Simulation summary

ordered CuGaTe0.5Se1.5 [C2]
functional: DFT-r2SCAN
distance to the convex hull: 14 meV per atom
atomization energy per atom: 3.42 eV atom⁻¹
volumetric mass density: 5.66 g/cm³
formation energy with SOC: -0.500 eV atom⁻¹

TlGe2Se4 [Cm]
functional: r2SCAN+rVV10
distance to the convex hull: 3 meV per atom
atomization energy per atom: 3.40 eV atom⁻¹
volumetric mass density: 5.56 g/cm³
formation energy with SOC: -0.333 eV atom⁻¹